Computed values

tetragonal ThK$_4$O$_4$ (P$\bar{4}$2$_1$c)
functional: r2SCAN+rVV10
net moment: 0.00 μB/formula unit